At the r2SCAN level, Y_Si in glassy silicon-oxygen (33.3 at.% Si and 66.7 at.% O) (site-averaged, E_F at VBM, referenced to hcp Y and elemental Si) (remark: the same calculation in HSE06 failed its lab check; a learned potential made the glass) shows a formation energy (charge 0) of 1.89 eV and a formation energy (charge -1) of 3.61 eV.